r2SCAN+rVV10 run on La2PdS5 (Pnma) finished: conventional cell volume (Z = 4) = 716.2 Å³
HSE06 run on tetragonal CaCl₂ (calcium chloride) (I4₁/amd) finished: conventional cell volume (12 atoms) = 379.1 Å³
PBEsol run on monoclinic intermetallic Al₃Cu₂Co₂ (C2/m) finished: conventional cell volume (14 atoms) = 170.6 Å³, volume per atom = 12.18 Å³
r2SCAN+rVV10 run on tetragonal bismuth magnesium tantalum oxide (BiMgTaO₆) (P4₂nm) finished: conventional cell volume = 215.6 Å³, number of formula units Z = 2
MACE-MPA-0 (machine-learned potential) run on monoclinic cadmium zinc tungsten oxide (CdZnW₂O₈) (P2) finished: conventional cell volume = 149.9 Å³, number of formula units Z = 1
r²SCAN run on rhombohedral Y₈C₃OSe₄ (R-3m) finished: conventional cell volume (hexagonal axes) = 947.0 Å³, number of formula units Z = 3
PET-OMat-S (machine-learned potential) run on monoclinic La₂Fe₂Si₂C (C2/m) finished: conventional cell volume (14 atoms) = 248.7 Å³
HSE06 run on rhombohedral intermetallic LaPd₂Al (R-3m) finished: conventional cell volume (hexagonal axes) = 250.6 Å³, number of atoms in the cell = 12, volume per atom = 20.88 Å³
OFR2 run on Mg3Pd2In (P4/mmm) finished: conventional cell volume = 105.3 Å³, number of atoms in the cell = 6
PET-OMat-S (machine-learned potential) run on cubic perovskite strontium ferrate(IV) finished: conventional cell volume = 59.46 Å³, number of atoms in the cell = 5, volume per atom = 11.89 Å³
r²SCAN run on monoclinic intermetallic Rh₃Ir₂Pt₄ (C2/m) finished: conventional cell volume (18 atoms) = 261.4 Å³
r2SCAN+SOC run on trigonal intermetallic Ag₈CuBi₃ (P3m1) finished: conventional cell volume (12 atoms) = 255.2 Å³
TM run on cubic perovskite KUO₃ finished: conventional cell volume (Z = 1) = 79.32 Å³, volume per atom = 15.86 Å³
MACE-MPA-0+D3(BJ) (machine-learned potential) run on Mg2Cd2HgSeTe4 (Cm) finished: conventional cell volume = 662.2 Å³, number of atoms in the cell = 20
GFN1-xTB (tight binding) run on tetragonal intermetallic Ag₉Pd (P4/m) finished: conventional cell volume (Z = 1) = 185.9 Å³
PBE run on RuNbMo2O10 (P4mm) (remark: doubtful) finished: conventional cell volume = 192.3 Å³, number of atoms in the cell = 14, volume per atom = 13.73 Å³
r²SCAN run on monoclinic cobalt copper oxide (CoCuO₃) (C2/m) finished: conventional cell volume = 191.3 Å³, number of formula units Z = 4, volume per atom = 9.565 Å³
PBE run on tetragonal LaYP₂O₈ (I-4m2) finished: conventional cell volume = 318.5 Å³, number of atoms in the cell = 24
PET-MAD-S 1.6 (machine-learned potential) run on tetragonal ordered SrZr₀.₅Ti₀.₅O₃ (P4/mmm) finished: conventional cell volume = 131.3 Å³, number of atoms in the cell = 10
PET-OMat-S (machine-learned potential) run on monoclinic Na₂SiN₂ (C2/m) finished: conventional cell volume (10 atoms) = 160.1 Å³
PBE run on FeF4 (Im-3) finished: conventional cell volume = 481.5 Å³, number of formula units Z = 6
r²SCAN run on hexagonal intermetallic SrPd₂Al₃ (P6/mmm) finished: conventional cell volume (Z = 3) = 337.9 Å³, volume per atom = 18.77 Å³
PET-OMat-S (machine-learned potential) run on hexagonal manganese nitride (Mn₃N) (P-6m2) finished: conventional cell volume = 37.09 Å³, number of formula units Z = 1
SevenNet-l3i5 (machine-learned potential) run on monoclinic ordered CdSe₀.₅Te₀.₅ (P2) finished: conventional cell volume = 351.2 Å³, number of atoms in the cell = 12
PET-OMat-S (machine-learned potential) run on tetragonal intermetallic CaLaYZn (I4/mmm) finished: conventional cell volume = 511.5 Å³, number of formula units Z = 4
PBE run on monoclinic Hf₂ZrSiSe₈ (Cm) finished: conventional cell volume = 661.1 Å³, number of formula units Z = 2
PET-MAD-S 1.6 (machine-learned potential) run on monoclinic Cd₆S₅Se (C2/m) finished: conventional cell volume (Z = 2) = 495.4 Å³, volume per atom = 20.64 Å³
r2SCAN+rVV10 run on tetragonal CsGe₂Nb₈Te₈ (P422) finished: conventional cell volume (19 atoms) = 527.1 Å³
PBE run on orthorhombic intermetallic Ti₃Ru₂Al₃ (Pmm2) finished: conventional cell volume (Z = 1) = 120.5 Å³
LDA run on monoclinic GeAs₂S₂Te₂ (Cm) finished: conventional cell volume = 694.1 Å³, number of formula units Z = 4
r²SCAN run on IrB (P-6m2) finished: conventional cell volume = 21.51 Å³, number of atoms in the cell = 2
SevenNet-l3i5 (machine-learned potential) run on orthorhombic aluminum bismuth selenide (Al₅Bi₃Se₃) (Pmm2) finished: conventional cell volume (Z = 1) = 342.4 Å³